Zr2Y2NaKO8 (space group P-42_1m)
functional: r2SCAN meta-GGA
cell volume V: 828.2 Å³
number of formula units Z: 4
volume per atom: 14.79 Å³

MoZn3O6 (space group R3)
functional: r2SCAN meta-GGA
cell volume V (hexagonal axes, Z = 3): 387.3 Å³

Cu6Pt (space group R-3)
functional: rMS-RPBEl
cell volume V (hexagonal axes): 253.8 Å³
number of formula units Z: 3
volume per atom: 12.09 Å³

Pt6CoMn (space group R-3m)
functional: MACE-MPA-0 (machine-learned potential)
cell volume V (hexagonal axes, Z = 3): 368.6 Å³
volume per atom: 15.36 Å³

CsVN2 (space group Immm)
functional: r2SCAN meta-GGA
cell volume V: 365.8 Å³
number of formula units Z: 4

Ga2AgTi (space group P4/mmm)
functional: r2SCAN meta-GGA
cell volume V (Z = 1): 63.56 Å³

GeSb4Se7 (space group P-3m1)
functional: vdW-DF-cx
cell volume V (12 atoms): 308.5 Å³

Ga2Rh3Ge5 (space group I-43m)
functional: r2SCAN meta-GGA
cell volume V: 652.8 Å³
number of formula units Z: 4
volume per atom: 16.32 Å³

HgMgRb2F6 (space group P4/mmm)
functional: r2SCAN meta-GGA
cell volume V (10 atoms): 159.1 Å³

TaGa (space group Cmmm)
functional: DFT (PBE)
cell volume V (4 atoms): 67.05 Å³

GeF2·H2O (space group P21)
functional: r2SCAN+D4
cell volume V: 134.8 Å³
number of atoms in the cell: 12

AlGaCu2Se4 (space group I-42m)
functional: r2SCAN meta-GGA
cell volume V: 346.9 Å³
number of formula units Z: 2
volume per atom: 21.68 Å³

zinc(II) sulfide (space group P4_2/mnm)
functional: DFT (PBEsol)
cell volume V (Z = 4): 162.2 Å³

Ba2BiNbO6 (space group P4/mmm)
functional: DFT (PBE)
cell volume V: 162.6 Å³
number of atoms in the cell: 10

Mo2Ti (space group Fd-3m)
functional: EAM (force field)
cell volume V (Z = 8): 421.9 Å³

AgPdC2 (space group P6_3/mmc)
functional: HSE06 hybrid DFT
cell volume V: 99.96 Å³
number of atoms in the cell: 8
volume per atom: 12.50 Å³

BiTl2K (space group Fm-3m)
functional: DFT (PBE)
cell volume V: 546.5 Å³
number of atoms in the cell: 16

Y2NiIr3 (space group R-3m)
functional: r2SCAN meta-GGA
cell volume V (hexagonal axes, Z = 3): 307.8 Å³

SrNbNO2 (space group Ima2)
functional: HSE06 hybrid DFT
cell volume V (Z = 4): 266.9 Å³
volume per atom: 13.34 Å³

NiRuSrSi2 (space group I-4m2)
functional: AM05
cell volume V (10 atoms): 168.3 Å³

Nb2Mn3Co (space group R-3m)
functional: MACE-MPA-0 (machine-learned potential)
cell volume V (hexagonal axes, 18 atoms): 233.2 Å³
volume per atom: 12.95 Å³

TaNb2W3 (space group P4/mmm)
functional: PET-MAD-S 1.6 (machine-learned potential)
cell volume V: 101.7 Å³
number of atoms in the cell: 6
volume per atom: 16.96 Å³

Ru2ZrHfSb2 (space group P-4m2)
functional: HSE06 hybrid DFT
cell volume V (6 atoms): 123.5 Å³

Pb7Se3Te4 (space group R3m)
functional: r2SCAN meta-GGA
cell volume V (hexagonal axes, 42 atoms): 1364 Å³

tungstic oxide (space group Pm-3m)
functional: rev-vdW-DF2
cell volume V: 54.91 Å³
number of formula units Z: 1

WNbO5 (space group I4mm)
functional: DFT (PBEsol)
cell volume V (14 atoms): 256.3 Å³
volume per atom: 18.31 Å³

hcp gold
functional: EAM (force field)
cell volume V: 33.64 Å³
number of atoms in the cell: 2
volume per atom: 16.82 Å³

Ir5Nb (space group Cmmm)
functional: DFT (PBEsol)
cell volume V: 173.6 Å³
number of formula units Z: 2

Rh2WO6 (space group P321)
functional: r2SCAN+U
cell volume V: 287.6 Å³
number of atoms in the cell: 27
volume per atom: 10.65 Å³

MgCaGe (space group P4/nmm)
functional: r2SCAN meta-GGA
cell volume V (6 atoms): 141.6 Å³

SnNbTaO6 (space group C2)
functional: HSE06 hybrid DFT
cell volume V: 467.1 Å³
number of atoms in the cell: 36
volume per atom: 12.98 Å³

Cd4SeTe3 (space group Pmm2)
functional: DFT-LDA
cell volume V (8 atoms): 255.7 Å³